First-principles data

1. amorphous La20Al20O60, Ga replacing La, averaged over sites: HSE06 hybrid DFT (remark: this method failed its lab check; a learned potential made the glass) transition level above valence band (0/-1) 4.24 eV, transition level below conduction band (0/-1) 1.02 eV, transition level above valence band (-1/-2) 3.54 eV, transition level below conduction band (-1/-2) 1.73 eV, transition level above valence band (0/-2) 3.89 eV, transition level below conduction band (0/-2) 1.37 eV
2. Cr3TeSe2 in P6_3/mmc: PBEsol+DMFT at 600 K with a fixed double counting, paramagnetic paramagnet's gap by DMFT 0.0 eV, largest instantaneous local moment along one axis by DMFT 4.36 μB, paramagnet's largest lasting local moment along one axis by DMFT 4.27 μB
3. MgZn2O3 in P6_3mc, (10-10) slab: r2SCAN meta-GGA surface ionization energy 5.5 eV
4. CaAl2As2 in R-3m: r2SCAN+D4 calculated band gap 0.5 eV
5. Sc3Te2S2 in C2/m, (001) slab: r2SCAN meta-GGA surface energy 0.3 J/m²
6. NaPd3O4 in Pm-3n: r2SCAN meta-GGA field gradient Vzz (Na) 0.00 ×10²¹ V/m², field gradient Vzz (O) -15.6 ×10²¹ V/m², field gradient's asymmetry (O) 0.00, quadrupole coupling size (O) 9.63 MHz, highest NQR line (O) 2.89 MHz
7. BaLa2MnO6 in C2/m: r2SCAN+U (remark: the magnetic order is undecided) net magnetic moment 0.3 μB per atom
8. Tl2Ag(CO3)2 in C2/m: r2SCAN meta-GGA field gradient Vzz (Tl) -4.80 ×10²¹ V/m², field gradient's asymmetry (Tl) 0.59, field gradient Vzz (Ag) 6.27 ×10²¹ V/m², field gradient's asymmetry (Ag) 0.03, field gradient Vzz (C) 2.72 ×10²¹ V/m², field gradient's asymmetry (C) 0.41
9. Rh6B3As in P2_1/m: r2SCAN meta-GGA plasma frequency 1.93 eV, rms Fermi velocity 2.05 ×10⁵ m/s, resistivity times mean free path 29.7 ×10⁻¹⁶ Ω m², lowest plasma frequency 1.18 eV, highest plasma frequency 2.31 eV, resistivity times mean free path along best axis 20.4 ×10⁻¹⁶ Ω m²
10. Na6HgO4 in P6_3mc: r2SCAN meta-GGA nearest neighbours (Hg–O) 2.18 Å, nearest neighbours (Na–O) 2.24 Å
11. TiMn2Pt3 in Cmmm: SevenNet-0 (machine-learned potential) (remark: not the ground state; doubtful: it relaxed to a cell whose proportions differ from the given one's by over 8%) lowest optical phonon at the zone centre (negative if imaginary) 40.80 cm⁻¹
12. C20H14F4I2N2O4 in P-1: r2SCAN+rVV10 mean Bader basin volume (C) 9.2 Å³, mean Bader basin volume (H) 6.6 Å³, mean Bader basin volume (O) 15.9 Å³, mean Bader basin volume (N) 14.7 Å³, mean Bader basin volume (I) 40.4 Å³, mean Bader basin volume (F) 16.2 Å³
13. CdCr2S4 thiospinel: PBE+D3 (remark: D3 may have made this false) net magnetic moment 0.9 μB per atom [measured: saturation moment per atom 0.843 μB (spinel)]
14. Au3Ga2Bi in Pmmn: r2SCAN meta-GGA plasma frequency 5.32 eV, rms Fermi velocity 8.54 ×10⁵ m/s, resistivity times mean free path 15.5 ×10⁻¹⁶ Ω m², lowest plasma frequency 4.39 eV, highest plasma frequency 6.18 eV, resistivity times mean free path along best axis 11.9 ×10⁻¹⁶ Ω m²
15. Sr8AlRh3O16 in I-42m: r2SCAN meta-GGA electrons per atom (filled shells, Al 3p) 0.6, band centre from the Fermi level (filled shells, Al 3p) -4.46 eV, electrons per atom (filled shells, Rh 4d) 6.9, band centre from the Fermi level (filled shells, Rh 4d) -3.81 eV, electrons per atom (filled shells, O 2p) 5.1, band centre from the Fermi level (filled shells, O 2p) -2.82 eV
16. Sr3Al3Ge2SbO14 in P321, As on Ge's site: HSE06 hybrid DFT transition level above valence band (+1/-1) 4.17 eV, transition level below conduction band (+1/-1) 1.30 eV